Be2ZnN2 [P-3m1, #164] was studied in HSE, where its cell volume (Z = 1) equals 38.15 Å³.